* IrSb3S6 [P21/m], at 300 K: r2SCAN+rVV10 frequency below which heat is carried in 100 nm grains (50%) 59 cm-1, frequency below which heat is carried in 100 nm grains (90%) 120 cm-1
* Y2Ge2O7 [P43212], holes: HSE06 + SOC (remark: The holes are so heavy that they may hop rather than move in bands, which the calculation assumes) highest power factor over relaxation time (300 K) 7.1 ×10¹⁰ W/(m K² s), highest power factor over relaxation time (600 K) 7.9 ×10¹⁰ W/(m K² s)